First-principles data

- BiLu2SbO6 (R3): DFT-PBEsol E_f -2.4 eV/atom
- AlFe2La2 (Cmmm): DFT (r2SCAN) E_f 0.0 eV/atom